crystal	symmetry	case	theory	G₀W₀ margin of the topological class [eV]	E_inv (G0W0, negative for inverted bands) [eV]	lasting inversion energy from one-shot GW [eV]
rhombohedral Hg4InAsSe4	R3m, No. 160	start: HSE06	G0W0 from HSE06 with spin-orbit coupling	0.04	-0.27	-0.04
hexagonal SrCdSn	P6_3mc, No. 186	start: HSE06	G0W0 from HSE06 with spin-orbit coupling	0.19	-0.19	-0.19